Computed values

We ran r²SCAN on Ba3CdNb2O9 (P-3m1) and found that its splitting of the top two valence bands is 0.00 eV.

When spinel CdIn2S4 is calculated with Boltzmann equation in r2SCAN+rVV10, the Wigner coherence term as a fraction of the total lattice thermal conductivity at 300 K (r2SCAN, Boltzmann transport) is 6.81 %, the r2SCAN Boltzmann-transport lattice thermal conductivity anisotropy (highest/lowest direction) at 300 K is 1.00, the lattice contribution to the thermal conductivity along the least conducting axis at 300 K, calculated by solving the BTE with the r²SCAN functional is 6.18 W/(m·K), the average phonon linewidth-to-frequency ratio at 300 K from the Boltzmann transport equation with r2SCAN is 2.24 %, the r2SCAN BTE lattice thermal conductivity at 300 K, averaged over x, y and z is 6.18 W/(m·K) and the r²SCAN+rVV10 κ_l,avg at T = 300 K and grain size d = 20 nm is 1.51 W/(m·K).

When AgCoO4P (I-4) is calculated with r2SCAN+U, the average spin moment per Co atom including induced moments is 3 μ_B.

When MnMoRh2 (I4/mmm) is calculated with r²SCAN, the magnitude of e²qQ/h at the Mn site is 0.701 MHz, the highest Mn NQR frequency is 0.210 MHz, the principal component of the electric field gradient at the rhodium site is 2.43 ×10²¹ V/m² and the η_Q(Rh) is 0.00.